## LaZrSn (001) in I4/mmm
PET-MAD, on structures that it relaxed and DFT didn't results
remark: on (001), nearest to La and Sn
MLIP activation barrier Ea for NH3 dissociation from the gas phase at MLIP-optimized geometries: 0.50 eV
NH3 dissociation barrier from the adsorbed state, with energies and relaxed structures from a machine-learned interatomic potential: 1.05 eV
energy of the NH3 dissociation transition state, optimised and evaluated with a machine-learned interatomic potential: 0.50 eV